Simulation summary

Calculations on YSc3B8 (P6/mmm) with PBEsol yield a unit-cell volume (Z = 1) of 124.5 Å³ and a volume per atom of 10.38 Å³.

With r2SCAN+rVV10, we obtain for Cs2RbRuCl6 (Fm-3m) a unit cell volume of 1248 Å³ and a number of atoms in the cell of 40.

Calculations on CoGeIrO6 (P-31c) with r2SCAN+U yield a cell volume V (18 atoms) of 187.6 Å³ and a volume per atom of 10.42 Å³.

Calculations on LiCaCuSiS4 (I-4) with r2SCAN yield a volume of the unit cell (16 atoms) of 308.5 Å³.

With HSE06, we obtain for Nb6NiGa (Pm-3) a unit cell volume (Z = 1) of 132.3 Å³ and a volume per atom of 16.54 Å³.

Calculations on GaHfS (P4/nmm) with r2SCAN yield a unit cell volume of 104.3 Å³ and a number of atoms in the cell of 6.

With r2SCAN, we obtain for NdRh3Si2 (Imma) a unit cell volume (24 atoms) of 387.4 Å³ and a volume per atom of 16.14 Å³.

With rVV10, we obtain for C4H9PO4S (Pc) (remark: doubtful: the cell isn't fully relaxed) a unit cell volume of 410.4 Å³, a number of atoms in the cell of 38 and a volume per atom of 10.80 Å³.

Calculations on Fe2VAl (R3m) with r2SCAN yield a volume of the conventional unit cell (hexagonal axes) of 681.0 Å³, a number of formula units Z of 15 and a volume per atom of 11.35 Å³.

Calculations on Sr6RhPt2 (P-31m) with r2SCAN yield a volume of the unit cell of 329.6 Å³ and a number of atoms in the cell of 9.

Calculations on Sc2NiRu (P4/mmm) with r2SCAN yield a cell volume (4 atoms) of 63.68 Å³ and a volume per atom of 15.92 Å³.

With HSE06+D3, we obtain for pyrite-type NiSe2 (Pa-3) (remark: D3 may have made this false) a unit cell volume of 213.5 Å³ and a number of formula units Z of 4.

Calculations on rock-salt GaAs with WC yield a volume of the unit cell of 150.3 Å³, a number of atoms in the cell of 8 and a volume per atom of 18.78 Å³.

Calculations on CsKAuP (P21/m) with r2SCAN yield a conventional cell volume (Z = 2) of 254.2 Å³.

With PET-OMAD-S (machine-learned potential), we obtain for Hf3Ti3In2 (C222) a volume of the conventional unit cell of 309.4 Å³ and a number of formula units Z of 2.

Calculations on L12 ZrRh3 with r2SCAN yield a volume of the conventional unit cell of 60.72 Å³ and a number of atoms in the cell of 4.

With PBEsol, we obtain for YIrP (P-62m) a unit cell volume (9 atoms) of 149.0 Å³.

Calculations on Cs2Ag2F9 (C2/m) with r2SCAN yield a cell volume V (Z = 2) of 593.1 Å³.

With r2SCAN, we obtain for CaMg2Pd2 (I4/mmm) a unit cell volume of 208.3 Å³, a number of atoms in the cell of 10 and a volume per atom of 20.83 Å³.

With r2SCAN, we obtain for double perovskite Sr2YIrO6 (P21/c) a unit cell volume (20 atoms) of 274.6 Å³.

Calculations on Zn2Os2O7 (I4122) with r2SCAN yield a unit cell volume (Z = 4) of 498.1 Å³ and a volume per atom of 11.32 Å³.

With r2SCAN+U, we obtain for Ba2NiSbO6 (Fm-3m) a unit cell volume (Z = 4) of 531.6 Å³.

Calculations on B1 InSe with r2SCAN yield a cell volume of 201.4 Å³, a number of formula units Z of 4 and a volume per atom of 25.18 Å³.

With r2SCAN, we obtain for Sr2Pb(OH)8 (P21/c) a cell volume (38 atoms) of 385.3 Å³.

With r2SCAN, we obtain for YB3C3 (Cmme) a unit cell volume (28 atoms) of 296.2 Å³.

With EAM (force field), we obtain for Pt4Au (I4/m) a unit cell volume of 160.2 Å³ and a number of atoms in the cell of 10.

With PBE, we obtain for NbFeSb (F-43m) a cell volume V (12 atoms) of 211.5 Å³.

With r2SCAN, we obtain for PdNiCuIn (I-4m2) a cell volume of 113.1 Å³ and a number of atoms in the cell of 8.

Calculations on AgTe (Cmcm) with PBE yield a unit cell volume of 234.6 Å³ and a number of formula units Z of 4.

Calculations on Sn2TaS2 (R3m) with vdW-DF-cx yield a unit cell volume (hexagonal axes, Z = 3) of 325.5 Å³.

Calculations on EuSiN2 (P3m1) with PET-OMat-S (machine-learned potential) yield a conventional cell volume of 56.73 Å³ and a number of formula units Z of 1.

With r2SCAN+rVV10, we obtain for NaSi2P5 (Cm) a unit cell volume of 345.1 Å³ and a number of atoms in the cell of 16.